{"compound": "rocksalt TaC", "method": "r²SCAN", "heat capacity per unit mass at room temperature [J/g·K]": 0.197, "electronic heat capacity [J/(mol K)]": 0.4}
{"compound": "alpha-MoSi2", "space_group": "I4/mmm", "method": "r²SCAN", "heat capacity per unit mass at room temperature [J/g·K]": 0.421, "electronic heat capacity [J/(mol K)]": 0.3}
{"compound": "B2 CoAl", "space_group": "Pm-3m", "method": "r²SCAN", "heat capacity per unit mass at room temperature [J/g·K]": 0.507, "electronic heat capacity [J/(mol K)]": 0.2}
{"compound": "Ru3IrO8", "space_group": "Immm", "method": "r²SCAN", "heat capacity per unit mass at room temperature [J/g·K]": 0.347, "electronic heat capacity [J/(mol K)]": 4}
{"compound": "B3 Nb2", "space_group": "Cmcm", "method": "r²SCAN", "heat capacity per unit mass at room temperature [J/g·K]": 0.400, "electronic heat capacity [J/(mol K)]": 1.0}
{"compound": "Al2 Ca1 Si2", "space_group": "P-3m1", "method": "r²SCAN", "heat capacity per unit mass at room temperature [J/g·K]": 0.742, "electronic heat capacity [J/(mol K)]": 0.5}
{"compound": "O2 Ru1", "space_group": "P42/mnm", "method": "r²SCAN", "heat capacity per unit mass at room temperature [J/g·K]": 0.419, "electronic heat capacity [J/(mol K)]": 0.9}
{"compound": "Pt2 Te3", "space_group": "R-3m", "method": "r2SCAN+rVV10", "heat capacity per unit mass at room temperature [J/g·K]": 0.159, "electronic heat capacity [J/(mol K)]": 1.0}
{"compound": "C2 Ho1 Ni1", "space_group": "Amm2", "method": "r²SCAN", "heat capacity per unit mass at room temperature [J/g·K]": 0.310, "electronic heat capacity [J/(mol K)]": 0.8}
{"compound": "B4 Y1", "space_group": "P4/mbm", "method": "r²SCAN", "heat capacity per unit mass at room temperature [J/g·K]": 0.552, "electronic heat capacity [J/(mol K)]": 0.5}
{"compound": "L10 FePd", "method": "r²SCAN", "heat capacity per unit mass at room temperature [J/g·K]": 0.307, "electronic heat capacity [J/(mol K)]": 0.8}
{"compound": "MnP-type NiSi", "method": "r²SCAN", "heat capacity per unit mass at room temperature [J/g·K]": 0.512, "electronic heat capacity [J/(mol K)]": 0.4}
{"compound": "Al1 Fe2 Mn1", "space_group": "I4mm", "method": "r²SCAN", "heat capacity per unit mass at room temperature [J/g·K]": 0.487, "electronic heat capacity [J/(mol K)]": 2.0}
{"compound": "Mn1 Nb1 Si1", "space_group": "P-62m", "method": "r²SCAN", "heat capacity per unit mass at room temperature [J/g·K]": 0.383, "electronic heat capacity [J/(mol K)]": 1.2}
{"compound": "Nb3 Si2", "space_group": "P4/mbm", "method": "r²SCAN", "heat capacity per unit mass at room temperature [J/g·K]": 0.336, "electronic heat capacity [J/(mol K)]": 2.0}
{"compound": "Ba1 Sn2 Zn2", "space_group": "P4/nmm", "method": "r²SCAN", "heat capacity per unit mass at room temperature [J/g·K]": 0.250, "electronic heat capacity [J/(mol K)]": 1.0}
{"compound": "Ir1 O16 Ru7", "space_group": "Immm", "method": "r²SCAN", "heat capacity per unit mass at room temperature [J/g·K]": 0.380, "electronic heat capacity [J/(mol K)]": 7}
{"compound": "Co3Ru", "space_group": "P-6m2", "method": "r²SCAN", "heat capacity per unit mass at room temperature [J/g·K]": 0.356, "electronic heat capacity [J/(mol K)]": 2.4}
{"compound": "Cu7 Mn1", "space_group": "Fm-3m", "method": "r²SCAN", "heat capacity per unit mass at room temperature [J/g·K]": 0.392, "electronic heat capacity [J/(mol K)]": 1.6}
{"compound": "B12 Zr1", "space_group": "Fm-3m", "method": "r²SCAN", "heat capacity per unit mass at room temperature [J/g·K]": 0.766, "electronic heat capacity [J/(mol K)]": 1}
{"compound": "tetragonal FeSi2", "method": "r²SCAN", "heat capacity per unit mass at room temperature [J/g·K]": 0.580, "electronic heat capacity [J/(mol K)]": 0.6}
{"compound": "YAu2Si2", "space_group": "I4/mmm", "method": "r²SCAN", "heat capacity per unit mass at room temperature [J/g·K]": 0.224, "electronic heat capacity [J/(mol K)]": 1.0}
{"compound": "B6 Nb5", "space_group": "Cmmm", "method": "r²SCAN", "heat capacity per unit mass at room temperature [J/g·K]": 0.377, "electronic heat capacity [J/(mol K)]": 2}
{"compound": "Hf2S", "space_group": "P63/mmc", "method": "r²SCAN", "heat capacity per unit mass at room temperature [J/g·K]": 0.182, "electronic heat capacity [J/(mol K)]": 0.9}
{"compound": "orthorhombic NiGe", "space_group": "Pnma", "method": "r²SCAN", "heat capacity per unit mass at room temperature [J/g·K]": 0.364, "electronic heat capacity [J/(mol K)]": 0.4}
{"compound": "1T-ZrTe2", "space_group": "P-3m1", "method": "r2SCAN+rVV10", "heat capacity per unit mass at room temperature [J/g·K]": 0.214, "electronic heat capacity [J/(mol K)]": 0.3}
{"compound": "tau-boride V2Co21B6", "method": "r²SCAN", "heat capacity per unit mass at room temperature [J/g·K]": 0.452, "electronic heat capacity [J/(mol K)]": 17}
{"compound": "Ba1 Zn1", "space_group": "Pm-3m", "method": "r²SCAN", "heat capacity per unit mass at room temperature [J/g·K]": 0.255, "electronic heat capacity [J/(mol K)]": 1.0}
{"compound": "Pt1 Sb1 Sr1", "space_group": "P-6m2", "method": "r2SCAN+rVV10", "heat capacity per unit mass at room temperature [J/g·K]": 0.186, "electronic heat capacity [J/(mol K)]": 0.9}
{"compound": "B6 Ta5", "space_group": "Cmmm", "method": "r²SCAN", "heat capacity per unit mass at room temperature [J/g·K]": 0.208, "electronic heat capacity [J/(mol K)]": 2}
{"compound": "rocksalt MnN", "method": "r²SCAN", "heat capacity per unit mass at room temperature [J/g·K]": 0.605, "electronic heat capacity [J/(mol K)]": 0.4}
{"compound": "Ga7 Ni3", "space_group": "Im-3m", "method": "r²SCAN", "heat capacity per unit mass at room temperature [J/g·K]": 0.367, "electronic heat capacity [J/(mol K)]": 2}